First-principles data

## CoCu2Al3 intermetallic (P4/mmm)
r2SCAN results
logarithmic volume derivative of the magnetic moment: 1.31
hydrostatic bulk modulus: 149 GPa

## BaAuGa3 intermetallic (I4mm)
r2SCAN results
ρλ along the worst axis: 23.0 ×10⁻¹⁶ Ω m²

## Zr6MoPd intermetallic (I4/mmm)
r2SCAN results
G: 42.1 GPa
elastic modulus: 112 GPa
Poisson's coefficient ν: 0.33
calculated density: 7.49 g/cm3
hydrostatic bulk modulus: 111 GPa
A^U: 0.17

## Mg3HgO4 (P-6m2)
SevenNet-0 (machine-learned potential) results
lowest optical-branch frequency at the BZ center (negative for an imaginary mode): -149.0 cm^-1